We ran r2SCAN meta-GGA on Pt5Ge2 (space group P4/mmm) and found that its ΔHf is -0.31 eV atom⁻¹.
We ran r2SCAN meta-GGA on VZn2N3 (space group Cmc2_1) and found that its ΔHf is -0.59 eV atom⁻¹.